At the r2SCAN+rVV10 level, RbRuHCl₆ (#2) shows an average Bader volume per Rb atom of 27.7 Å3, an average Bader volume per Ru atom of 12.4 Å3, an average Bader volume per H atom of 2.4 Å3 and an average Bader volume per Cl atom of 27.8 Å3. According to r²SCAN, Sc₆Ga₂Sn (#71) has a first-neighbor distance r(Ga–Ga) of 2.46 angstrom, a nearest-neighbour bond length d(Sc–Ga) of 2.69 angstrom and a nearest-neighbour bond length d(Sc–Sn) of 3.03 angstrom. According to r²SCAN, Mg₆Bi₂PN (#225) has an average Bader volume per Mg atom of 6.5 Å3, an average Bader volume per Bi atom of 51.5 Å3, an average Bader volume per P atom of 35.3 Å3 and an average Bader volume per N atom of 22.2 Å3. At the r2SCAN+U level, MnTcO₄Cl (#12) shows an average spin moment ms per Mn site including the moments it induces of 5 μ_B.